Calculated properties

r2SCAN+rVV10 with HSE06 band edges gives Sb(0001) on Nb2O5(110) (B-type pentoxide structure) an n-type Schottky barrier of 1.46 eV.
r2SCAN with HSE06 band edges predicts that the CdTe(001)–RhSi interface (remark: this method failed a lab check: a barrier's change between two contacts on one III–V crystal; this method failed a lab check: a barrier's change between two nitrides or other such compounds on Si or Ge) has an n-type Schottky barrier of 0.253 eV and a p-type Schottky barrier of 0.990 eV.
r2SCAN+rVV10 with HSE06 band edges predicts that a film of Nb2Se3(10-1) on Rh2O3(001) (remark: this method failed a lab check: a barrier's change between two metals on one substrate) has an n-type Schottky barrier of 0.91 eV and a p-type Schottky barrier of 1.65 eV.
r2SCAN with HSE06 band edges gives the N-terminated diamond(100)–PdTe interface (remark: this method failed its lab check) an n-type Schottky barrier of 3.21 eV and a p-type Schottky barrier of 2.09 eV.
r2SCAN+rVV10 with HSE06 band edges gives the CoSi2(110)/single-layer WSSe (S side down) contact (remark: this method failed a lab check: a barrier's change between two contacts, against spectra) an n-type Schottky barrier of 0.601 eV and a p-type Schottky barrier of 1.329 eV.
r2SCAN with HSE06 band edges predicts that Al on Ge(001) has an n-type Schottky barrier of 0.609 eV and a p-type Schottky barrier of 0.0437 eV. In the lab, Al on Ge shows a Schottky barrier for electrons of 0.48 eV (300 K) and a Schottky barrier for holes of 0.18 eV (interface Fermi level above valence-band maximum).
r2SCAN with HSE06 band edges gives the AlGaAs2(001)–AuGa2 interface (remark: this method failed a lab check: a barrier's change between two contacts on one III–V crystal; this method failed a lab check: a barrier's change between two nitrides or other such compounds on Si or Ge) an n-type Schottky barrier of 1.11 eV and a p-type Schottky barrier of 0.628 eV.
r2SCAN with HSE06 band edges predicts that the Ge(110)–NbSi2 interface has an n-type Schottky barrier of 0.701 eV and a p-type Schottky barrier of -0.0480 eV.
r2SCAN+rVV10 with HSE06 band edges gives V(110) on ZrO2(001) (baddeleyite structure) an n-type Schottky barrier of 0.917 eV.
r2SCAN with HSE06 band edges gives the Si(100)–LuSi interface, with interfacial Se (remark: this method failed its lab check) an n-type Schottky barrier of 0.24 eV and a p-type Schottky barrier of 0.88 eV.
r2SCAN+rVV10 with HSE06 band edges gives P4/mmm PdHg(110) on P4mm PbTiO3(100) (remark: this method failed a lab check: a barrier's change between two metals on one substrate) an n-type Schottky barrier of 0.42 eV and a p-type Schottky barrier of 2.44 eV.
r2SCAN with HSE06 band edges gives ScAl3 on AlN(0001) (remark: this method failed its lab check) an n-type Schottky barrier of 2.24 eV and a p-type Schottky barrier of 3.37 eV.
HSE06 predicts that Si_Ga substitutional defect at the interface between Pd(001) and GaN(0001) (1.42×10¹⁴/cm²) (remark: the cell has a built-in field; a lone dopant may differ; an idealized interface; the same calculation in r2SCAN failed its lab check on Si and Ge) has a ΦBn of 1.13 eV and a SBH for holes of 2.06 eV.
r2SCAN+rVV10 with HSE06 band edges predicts that the Cu3Au(111)/Si2N2O(110) (sinoite structure) interface has an n-type Schottky barrier of 4.11 eV.
r2SCAN+rVV10 with HSE06 band edges gives a film of Au(111) on Mg3P2O8(011) (remark: this method failed a lab check: a barrier's change between two metals on one substrate) an n-type Schottky barrier of 3.58 eV and a p-type Schottky barrier of 3.66 eV.
r2SCAN+rVV10 with HSE06 band edges gives the Bi(0001)/single-layer SnS2 contact (remark: this method failed a lab check: a barrier's change between two contacts, against spectra) an n-type Schottky barrier of 0.193 eV and a p-type Schottky barrier of 2.27 eV.
r2SCAN with HSE06 band edges predicts that PtCoO2 on 3C-SiC(110) (remark: this method failed its lab check) has an n-type Schottky barrier of 0.23 eV and a p-type Schottky barrier of 1.99 eV.
r2SCAN+rVV10 with HSE06 band edges gives Fm-3m TaC(100) on F-43m GaSb(100) (remark: this method failed a lab check: a barrier's change between two metals on one substrate) an n-type Schottky barrier of 0.54 eV and a p-type Schottky barrier of 0.07 eV.
r2SCAN+rVV10 with HSE06 band edges predicts that a film of Ir(110) on trigonal La2O3(0001) (remark: this method failed a lab check: a barrier's change between two metals on one substrate) has an n-type Schottky barrier of 2.71 eV and a p-type Schottky barrier of 2.57 eV.
r2SCAN with hybrid band edges gives amorphous CaO on Si3Ge (remark: a learned potential made the glass; this method failed its lab check) a ΔEc (CaO minus Si3Ge) of 1.379 eV and a ΔEv (barrier for holes from Si3Ge into CaO) of 2.473 eV.
r2SCAN+rVV10 with HSE06 band edges gives a film of Y2C(0001) on BiOF(001), lattice match 2 (remark: this method failed a lab check: a barrier's change between two metals on one substrate) an n-type Schottky barrier of 1.00 eV and a p-type Schottky barrier of 3.20 eV.
r2SCAN+rVV10 with HSE06 band edges gives a film of VB(010) on AlP(110) (remark: this method failed a lab check: a barrier's change between two metals on one substrate) an n-type Schottky barrier of 0.849 eV and a p-type Schottky barrier of 1.42 eV.